crystal  symmetry  theory  result
Mg12Zn2In5  C2/m  r2SCAN  unit cell volume 846.6 Å³; number of formula units Z 2; volume per atom 22.28 Å³
MgMnO2(OH)2  Fdd2, #43  PBE  volume of the conventional unit cell (Z = 8) 507.5 Å³
NbMoSe4  Pmma, #51  optB88-vdW  cell volume V (12 atoms) 264.0 Å³
GeSb2SeTe3  Imm2, #44  PET-OMat-S (machine-learned potential)  cell volume (14 atoms) 446.2 Å³